Calculated properties

Formula & Space group & Theory & Volume of the unit cell [Å³] & Number of atoms in the cell \\
\hline
alpha-quartz GeO2 & P3221 & DFT (PBEsol) & 123.2 & 9 \\